First-principles data

1. tetragonal Hf3ZrO8 in I-42m: DFT-PBEsol direction-averaged CLTE at room temperature 11.92 ppm/°C, Grüneisen coefficient at a temperature of 300 K 2.433, isobaric heat capacity at room temperature 233.2 J/(mol K), absolute entropy at 298.15 K 242.4 J/(mol K)
2. tetragonal VPt in P4/mmm, +1.5% biaxial strain in the (100) plane: PBEsol+DMFT Sommerfeld coefficient γ 4.812 mJ/(mol K²)
3. orthorhombic BaSrSn2Bi in Imm2: r²SCAN+rVV10 E_hull 95 meV atom⁻¹, E_coh per atom 3.48 eV per atom, N(EF) 0.37 per eV per atom, band-structure Sommerfeld coefficient γ_band 4.30 mJ/(mol K²), theoretical density 6.10 g/cm3, ΔEf with SOC -0.756 eV per atom
4. hexagonal CrRh2 in P63/mmc, +1% biaxial strain in the (11-20) plane: PBEsol+DMFT Sommerfeld coefficient γ 7.380 mJ/(mol K²)
5. orthorhombic Ca2Ni2Ge in Fdd2: DFT (r2SCAN) E_hull 35 meV atom⁻¹, E_coh per atom 3.88 eV per atom, N(EF) 0.37 per eV per atom, band-structure Sommerfeld coefficient γ_band 4.35 mJ/(mol K²), theoretical density 4.71 g/cm3
6. orthorhombic Nd4Zn12PbSnGe4 in Pmm2: PBEsol, quasi-harmonic to first order, at constant pressure, with the electrons' part, if any heat capacity at constant pressure at 300 K by PBEsol 550 J/(mol K)
7. Fe3Co4Ge2 in P-3m1: DFT (r2SCAN) E_hull 33 meV atom⁻¹, E_coh per atom 4.68 eV per atom, N(EF) 0.53 per eV per atom, band-structure Sommerfeld coefficient γ_band 11.16 mJ/(mol K²), theoretical density 8.72 g/cm3
8. rhombohedral CeLu3Ru3 in R3m: DFT (r2SCAN) E_hull 0.0 meV atom⁻¹, E_coh per atom 5.62 eV per atom, N(EF) 0.45 per eV per atom, band-structure Sommerfeld coefficient γ_band 7.49 mJ/(mol K²), theoretical density 11.1 g/cm3
9. orthorhombic TaMo2GaB4 in Pmmm: r²SCAN, harmonic, at constant volume harmonic phonon specific heat Cph at 298 K using the r2SCAN functional 144.0 J/(mol K)
10. HfNbAs2Te2 in Imm2: DFT (r2SCAN) E_hull 91 meV atom⁻¹, E_coh per atom 4.56 eV per atom, N(EF) 0.38 per eV per atom, band-structure Sommerfeld coefficient γ_band 5.28 mJ/(mol K²), theoretical density 8.45 g/cm3, ΔEf with SOC -0.706 eV per atom
11. rhombohedral Ca2LaCu2Ge2 in R-3m: r²SCAN+rVV10 E_hull 70 meV atom⁻¹, E_coh per atom 4.14 eV per atom, N(EF) 0.61 per eV per atom, band-structure Sommerfeld coefficient γ_band 10.01 mJ/(mol K²), theoretical density 4.62 g/cm3
12. triclinic Tl2Ni(H2P2O7)2·2H2O in P-1: r²SCAN+U+rVV10 S_vib at 50 K 81 J/(mol K), S_vib at 100 K 186 J/(mol K), S_vib at 200 K 366 J/(mol K), S_vib at 298 K 518 J/(mol K), S_vib at 600 K 874 J/(mol K), S_vib at 1000 K 1197 J/(mol K)